First-principles data

At the r²SCAN+rVV10 level, orthorhombic Ba₂C₃ (Pnnm, #58) shows a magnetic moment of 0.00 μB per formula unit.

At the r²SCAN level, orthorhombic SiAs₂ shows a magnetic moment of 0.00 μB per formula unit.

At the r²SCAN level, rhombohedral Ca₂PI (R3̄m, #166) shows a magnetic moment of 0.00 μB per formula unit.

According to HSEsol, orthorhombic HgGaSbTe (I2₁2₁2₁, #24) has a magnetic moment of 0.00 μB per formula unit.

At the r²SCAN level, Ba2PbPuO6 (Fm-3m) shows a magnetic moment of 0.00 μB per formula unit.

At the r²SCAN+rVV10 level, rhombohedral K₄Ce₃InSe₈ (R3̄m, #166) shows a magnetic moment of 2.9 μB per formula unit.

At the PBE level, rhombohedral Fe₄MnNi₂ (R3̄m, #166) (remark: doubtful; another spin order may be lower) shows a magnetic moment of 13.38 μB per formula unit.

According to r²SCAN, tetragonal Sr₂Co₃RuGe₄ (P4̄m2, #115) has a magnetic moment of 0.00 μB per formula unit.

According to PBE+U, rhombohedral Ca₃LuNiO₆ (R3̄c, #167) (remark: another spin order may be lower) has a magnetic moment of 1.00 μB per formula unit.

At the r²SCAN level, tetragonal Li₂BaTa₂O₇ (I4/mmm, #139) shows a magnetic moment of 0.00 μB per formula unit.

According to r²SCAN, tetragonal RhPdH₄ (P4/mmm, #123) has a magnetic moment of 0.00 μB per formula unit.

According to r²SCAN+rVV10, orthorhombic MnCoNi₄ (Pmmm, #47) has a magnetic moment of 8.14 μB per formula unit.

According to r²SCAN, KMo4O6 (P4/mbm) has a magnetic moment of 0.00 μB per formula unit.

At the HSE12 level, trigonal FeCo₅Pd₂ (P3m1, #156) (remark: doubtful: the cells may be in different spin or electronic states, so their differences needn't come from the stated change; another spin order may be lower) shows a magnetic moment of 14.19 μB per formula unit.

At the HSE06 level, rutile-type NiF₂ (remark: in its own antiferromagnetic order) shows a magnetic moment of 0.00 μB per formula unit.

At the r²SCAN+rVV10 level, rhombohedral CoRu (R3̄m, #166) (remark: not the ground state) shows a magnetic moment of 2.31 μB per formula unit.